DFT results

When Ca3Fe2Si3O12 (Ia-3d) is calculated with DFT-r2SCAN (remark: in its own antiferromagnetic order), the net magnetisation per formula unit is 0.00 μ_B.
We ran DFT-r2SCAN on WAl3 (C2/m) and found that its net magnetisation per formula unit is 0.00 μ_B.
When CuAg$_2$Co (#25) is calculated with WC (remark: another spin order may be lower), the net magnetisation per formula unit is 1.61 μ_B.
We ran DFT-HSE06 on Mg$_3$Cu$_6$As$_4$S$_{12}$ (#146) and found that its net magnetisation per formula unit is 0.00 μ_B.
We ran DFT-r2SCAN on CaTaO2N (Cmc21) and found that its net magnetisation per formula unit is 0.00 μ_B.
When cubic cobaltosic oxide is calculated with DFT-r2SCAN, the net magnetisation per formula unit is 0.00 μ_B.
When LHO (#14) is calculated with DFT-r2SCAN, the net magnetisation per formula unit is 0.00 μ_B.
When Pd$_3$Ni$_5$ (#166) is calculated with DFT-r2SCAN, the net magnetisation per formula unit is 4.85 μ_B.